PET-OMat-S (machine-learned potential) predicts that rhombohedral CuGe4SSe4 (R3m, No. 160) has a shear modulus (Hill average) of 7.14 GPa, a Young's modulus (Hill average) of 19.68 GPa, an elastic constant C11 of 80.87 GPa, an elastic constant C12 of 37.99 GPa, an elastic constant C13 of 15.75 GPa and an elastic constant C33 of 18.46 GPa.

DFT (PBEsol) gives orthorhombic AlCo5NbTi (Pmm2, No. 25) a calculated band gap of 0.00 eV.

r²SCAN+rVV10 predicts that triclinic BaSb2F12 (P-1, No. 2) has a quadrupole coupling size (Sb) of 38.4 MHz and a highest NQR line (Sb) of 10.4 MHz.

r²SCAN+U gives the triclinic Na2Ni(SeO4)2·2H2O (001) surface (P-1, No. 2) (O2H termination above H, from the bulk band edges) a surface ionization energy of 7.53 eV.